compound & symmetry & theory & result \\
\hline
alpha-cristobalite SiO2 & P41212 & non-SCC DFTB (tight binding) & conventional cell volume 162.2 Å³; number of atoms in the cell 12 \\
Al$_2$Co$_3$Ti & Pmma, #51 & GGA-PBE & cell volume V 146.0 Å³; number of formula units Z 2 \\
BiSb$_3$Te$_6$ & R3m, #160 & r2SCAN+rVV10 & unit cell volume (hexagonal axes, Z = 3) 1007 Å³ \\
AlB$_2$N$_2$Sb & P3m1, #156 & BLYP & unit-cell volume (Z = 1) 72.61 Å³ \\
galena (PbS) & Fm-3m & GGA-PBEsol & unit cell volume (8 atoms) 205.6 Å³ \\
BrOU & R$\bar{3}$m, #166 & r2SCAN+rVV10 & volume of the unit cell (hexagonal axes, Z = 6) 403.4 Å³; volume per atom 22.41 Å³ \\
AgBSn & P6$_3$/mmc, #194 & PET-OMAD-S (machine-learned potential) & conventional cell volume 105.2 Å³; number of formula units Z 2 \\
As$_2$BaLu$_2$ & I4/mmm, #139 & r2SCAN+SOC & unit cell volume 291.1 Å³; number of atoms in the cell 10; volume per atom 29.11 Å³ \\